Calculated properties

Y₂MgPt₂ in P4/mbm was studied in r2SCAN, where its resistivity times mean free path along worst axis equals 17.8 ×10⁻¹⁶ Ω m². Within r2SCAN, Sr₂MgIn in Cmcm is found to have a resistivity times mean free path along worst axis of 39.0 ×10⁻¹⁶ Ω m² and a spin polarisation of current of 36 %. Ca₂NiIn₂ in C2/m was studied in r2SCAN, where its resistivity times mean free path along worst axis equals 36.1 ×10⁻¹⁶ Ω m². Ca₂AgZn₄Ge₃ in P4̄m2 was studied in r2SCAN, where its resistivity times mean free path along worst axis equals 47.2 ×10⁻¹⁶ Ω m². Zr5Ru4In in P4/mmm was studied in r2SCAN, where its resistivity times mean free path along worst axis equals 39.5 ×10⁻¹⁶ Ω m². FeSb₂ in Pnnm was studied in r2SCAN, where its resistivity times mean free path along worst axis equals 114 ×10⁻¹⁶ Ω m². Sr3Pt2Sn4 in C2/m was studied in r2SCAN, where its resistivity times mean free path along worst axis equals 64.4 ×10⁻¹⁶ Ω m². Within r2SCAN, SrNi₂P₄ in Fddd is found to have a resistivity times mean free path along worst axis of 33.0 ×10⁻¹⁶ Ω m². Within r2SCAN, VRh₃Pt₂ in Cmmm is found to have a resistivity times mean free path along worst axis of 13.2 ×10⁻¹⁶ Ω m². Ag₂(SO₄)F in C2 was studied in r²SCAN+rVV10, where its resistivity times mean free path along worst axis equals 148 ×10⁻¹⁶ Ω m². Within r2SCAN, YCo₄Ge in Cmmm is found to have a resistivity times mean free path along worst axis of 19.9 ×10⁻¹⁶ Ω m². Y₂ScHf₃N₆ in C2/m was studied in r2SCAN, where its resistivity times mean free path along worst axis equals 14.2 ×10⁻¹⁶ Ω m². Within r2SCAN, Hf2FeIr2CuGa2 in P-4m2 is found to have a resistivity times mean free path along worst axis of 17.1 ×10⁻¹⁶ Ω m².